First-principles data

rev-vdW-DF2 predicts that SiH in P-3m1 has a unit cell volume (Z = 2) of 64.61 Å³ and a volume per atom of 16.15 Å³.
r2SCAN gives LaOBr in P4/nmm a unit cell volume of 130.8 Å³ and a number of formula units Z of 2.
r2SCAN gives VKCl3 in P63/mmc a unit cell volume of 248.3 Å³ and a number of formula units Z of 2.
HSE06 gives Li2CaLa3Co3Cu3 in C2 a cell volume V (Z = 2) of 502.3 Å³ and a volume per atom of 20.93 Å³.
PBEsol predicts that BaAs2B2O7 in R32 has a unit cell volume (hexagonal axes, Z = 3) of 458.9 Å³.
MACE-MPA-0 (machine-learned potential) predicts that SnSc2PdO6 in P-6m2 has a cell volume V (Z = 1) of 127.6 Å³.
r2SCANh predicts that Ta2Zn4O9 in P-3c1 has a volume of the conventional unit cell of 325.8 Å³ and a number of formula units Z of 2.
r2SCAN gives Al2Ir3Ta in P4/mmm a unit cell volume (6 atoms) of 85.34 Å³.